formula, space group, system, functional, remark, result
C5H7N3OS2, "P-1, #2", -, r2SCAN+rVV10, -, m_e* 3.40 m_0
cotunnite-type CaH2, -, Ca 2p3/2 core electrons, hybrid DFT (HSE06), -, binding energy relative to the valence band maximum 343.66 eV
Rh4Ga3Sn, "I4/mmm, #139", -, DFT (r2SCAN), -, L* value 75; CIELAB a* 1; b* 1; C* 1
C12H16I3KMnO15, "P1, #1", -, r2SCAN+U+rVV10, -, C44 4.3 GPa; C55 12.7 GPa; C66 8.9 GPa; C14 -1.1 GPa; C15 1.2 GPa; C16 2.1 GPa
Mg3Sn3Se2Te4, "C2/m, #12", -, optB88-vdW, doubtful: the gap is so narrow that the bands may be crossed or inverted, calculated energy band gap 0.1 eV
La2TaNbSe8, C2, -, DFT-PBEsol, -, G_VRH 22.54 GPa; Hill Young's modulus E_H 60.27 GPa; Hill-averaged Poisson ratio 0.337; longitudinal acoustic velocity (polycrystalline average) 3.795 km s⁻¹; isotropic aggregate V_S 1.882 km s⁻¹; Debye temperature (elastic) 213.0 K
P42/mnm MnF2(100) on Fd-3m Si(111), -, -, r2SCAN+rVV10 with HSE06 band edges, -, hole barrier from MnF2 into Si -2.00 eV; electron barrier from Si into MnF2 1.71 eV
Ca11Mn2N10, Cm, -, r2SCAN and HSE06, signs depend on the cell's orientation, piezoelectric stress constant (e31) -0.03 C m⁻²; piezoelectric stress constant (e32) 0.23 C m⁻²; piezoelectric stress constant (e33) 0.05 C m⁻²; piezoelectric stress constant (e35) -0.01 C m⁻²
K8ScS4, "F-43m, #216", -, r2SCAN+rVV10, -, E_form -1.1 eV atom⁻¹
MnB4, Immm, spins parallel, DFT-PBEsol, -, "near-Fermi-level density of states (DOS, window half-width ≈ 0.4 eV) 0.182 states/eV per atom; spin polarisation near the Fermi level -3.56 %; largest atomic spin magnetic moment 0.512 Bohr magnetons"
TaW7, "Immm, #71", -, DFT (r2SCAN), -, unit-cell edge length a 3.180 Å; lattice parameter b 4.501 Å; cell length c 18.01 Å; calculated density 18.90 g/cc; mean distance to the closest neighbouring atom 2.737 Å; shortest W nearest-neighbor distance 2.718 Å
CsCrO3Cl, "Pnma, #62", -, DFT (r2SCAN), -, average volume of cesium atoms by Bader partitioning 35.2 Å³; average volume of chromium atoms by Bader partitioning 7.6 Å³; average volume of chlorine atoms by Bader partitioning 31.3 Å³; average volume of oxygen atoms by Bader partitioning 18.4 Å³
Ti4Fe3Pd, "P4/mmm, #123", -, DFT (r2SCAN), -, net magnetization 0.2 μB/atom
TlPbGaCl6, "P3, #143", -, DFT (r2SCAN), -, lowest Γ-point phonon frequency excluding acoustic modes (imaginary reported as negative) 17.64 cm-1
V2SiO4, "Fd-3m, #227", temperature: 300, r2SCAN+U, -, "Γ_4ph/Γ_total of heat-carrying phonons at 300 K (r2SCAN+U, BTE) 7.6 %; phonon mean free path at 50% cumulative lattice thermal conductivity at 300 K (BTE, r2SCAN+U) 89.4 nm"
K2MgPu2Se6, "C2/m, #12", -, r2SCAN+rVV10, -, E_form -1.6 eV atom⁻¹
NaBC6H3F5, "P2_1, #4", holes, r2SCAN+SOC, -, (S²σ/τ)_max at T = 300 K 13 ×10¹⁰ W/(m K² s); (S²σ/τ)_max at T = 600 K 16 ×10¹⁰ W/(m K² s); (S²σ/τ)_max at T = 900 K 15 ×10¹⁰ W/(m K² s)
Sr5Mg, P4/mmm, on the lattice of Ca5Mg, DFT (r2SCAN), -, product of resistivity and electron mean free path along the c direction 62.40 10⁻¹⁶ Ω m²
RbAsP2O8, "P-3, #147", -, r2SCAN+SOC, -, SOC-induced valence-band spin splitting 0.00 meV; valence-band spin-splitting constant 0.00 eV Å; conduction-band spin splitting 0.00 meV; conduction-band spin-splitting coefficient α 0.00 eV Å
Ag2CdBr5, "Cmcm, #63", -, hybrid DFT (HSE06), -, calculated energy band gap 0.0 eV
Na3CdSbSe4, "P2_1/c, #14", 121Sb Mössbauer spectroscopy, r2SCAN+rVV10, -, chemical isomer shift of antimony with respect to InSb -3.91 mm/s; quadrupole coupling eQV_zz at the Sb site 10.52 mm/s; electric field gradient V_zz at Sb -24.0 ×10²¹ V/m²; Sb quadrupolar asymmetry parameter η_Q 0.09
Ag(C4H4N2)(NO2), C2/c, -, r2SCAN+rVV10, -, E_form 0.0 eV atom⁻¹
K2InMoF6, "Pmmn, #59", -, r2SCAN+U, -, E above hull 82 meV/atom; calculated density 3.31 g/cc
ZnSeO3, "P2_1/c, #14", at T = 300 K, DFT (r2SCAN), -, lattice thermal conductivity (k_L) 3.0 W/(m·K); lattice contribution to thermal conductivity in the isotopically pure limit 3.0 W/(m·K); lattice thermal conductivity of a polycrystal with 100 nm grains 2.2 W/(m·K); lattice thermal diffusivity α_L 1.3 mm²/s; heat capacity at constant volume (C_v) 2.24 MJ/(m³ K); heat-capacity-weighted anharmonic phonon linewidth as a percentage of frequency 3.2